a dielectric-dependent hybrid+SOC gives the interface of LaInO₃ with BiGaₓIn₁₋ₓO₃ (x = 0.25), strained to BiGa₀.₂₅In₀.₇₅O₃ (001) (remark: this method failed a lab check: barrier for electrons) an electron barrier from the first layer into the second of -0.776 eV. DFT-r2SCAN gives orthorhombic Ba₂PdH₄ (Pnma, no. 62) a mean Bader charge (Ba) of 1.36 e, a mean Bader charge (Pd) of -0.56 e and a mean Bader charge (H) of -0.54 e. DFT-PBEsol gives the (010) surface plane of monoclinic AgGaTe₂ (P2₁/c, no. 14) (12.2-Å-thick slab) a surface ionization energy of 5.14 eV. DFT-r2SCAN predicts that BaMnPF (P4/nmm) has a density of states within about 0.4 eV of the Fermi level of 0.277 states/eV per atom, a spin polarisation near the Fermi level of -37.72 % and a largest spin moment on one atom of 4.310 μB. r2SCAN+rVV10 predicts that triclinic C₁₃H₁₁N₃OS (P-1, no. 2) has an electron density of states mass of 6.1 m_e, an effective density of conduction states at 300 K of 3.8e+20 per cm³, a distance to the next conduction band of 0.01 eV, a hole mass of 20 m_e, a hole density of states mass of 10 m_e and an effective density of valence states at 300 K of 8e+20 per cm³. DFT-r2SCAN gives La2NiRh2 (Cmce) a mean Bader charge (La) of 1.32 e, a mean Bader charge (Ni) of -0.43 e and a mean Bader charge (Rh) of -1.11 e. DFT-r2SCAN gives the (10-11) surface plane of rhombohedral Ca₂LaAg₂Al₇ (R-3m, no. 166) (top layer a half-occupied layer of La, then Al) a work function of 2.96 eV. r2SCAN+rVV10 predicts that melt-quenched amorphous silicon calcium oxynitride (Ca/(Si+Ca) = 0.44, N/(N+O) = 0.31) (remark: a learned potential made the glass) has an electronic dielectric constant of 3.15 and a static dielectric constant of 10.0. r2SCAN+rVV10 gives the P4₂/mnm V₈N (100)/Pnma LaAsTe (001) interface a shortest distance across of 2.33 Å. r2SCAN+rVV10 predicts that monoclinic IrBr₂Cl₂ (P2/m, no. 10) has a magnetic moment of 0.00 μB/atom. DFT-PBEsol gives Fe2Co4Si3Ge (Pmm2) (+2% uniaxial strain along [001]) a density of states within about 0.2 eV of the Fermi level of 0.753 states/eV per atom, a spin polarisation near the Fermi level of -25.87 %, a largest spin moment on one atom of 1.984 μB, an energy relative to the unstrained cell of 3.721 meV/atom and a uniaxial stress, positive in tension of 5.315 GPa. DFT-r2SCAN gives tetragonal SrWMnP₂ (I-4m2, no. 119) an interband ε2 (3 eV) of 9.6 and an interband ε2 (5 eV) of 6.3. HSE12 gives trigonal BaTiP₂O₈ (P-3m1, no. 164) a theoretical smallest direct gap of 4.718 eV. DFT-r2SCAN gives tetragonal Ti₂Nb₂Ir (I4/mmm, no. 139) a mean Bader basin volume (Ti) of 10.5 Å³, a mean Bader basin volume (Nb) of 18.7 Å³ and a mean Bader basin volume (Ir) of 23.2 Å³. DFT-r2SCAN gives tetragonal Pb₂HgSTe₂ (I4/mmm, no. 139) a formation energy of -0.35 eV/atom. DFT-r2SCAN gives cubic Mg₂VRh₄Al (Fd-3m, no. 227) a magnetic moment of 0.00 μB/atom.